vdW-DF3-opt2 run on orthorhombic InGaAlSb3 [Cmc21, No. 36] (remark: doubtful: it includes the strain energy of another functional's geometry) finished: E_form = -0.11 eV/atom
r²SCAN+U run on tetragonal Mg30NiFeO32 [P4/mmm, No. 123] finished: E_form = -2.94 eV/atom
DFT (r2SCAN) run on tetragonal PtAgZn2 [P4/mmm, No. 123] finished: E_form = -0.33 eV/atom
DFT (r2SCAN) run on orthorhombic VCrMn3 [Cmcm, No. 63] finished: E_form = -0.10 eV/atom